BaSrPdO3 in Imm2 by r2SCAN (remark: signs depend on the cell's orientation) → Pockels coefficient (r23) 5.87 pm/V, Pockels coefficient (r33) 1.36 pm/V, Pockels coefficient (r42) 1.28 pm/V, Pockels coefficient (r51) 0.04 pm/V, Pockels coefficient (r13) 0.04 pm/V